Simulation summary

1. RbBiCu2Cl6 (space group R-3): r2SCAN+rVV10 volume of the unit cell (hexagonal axes) 895.5 Å³, number of atoms in the cell 30, volume per atom 29.85 Å³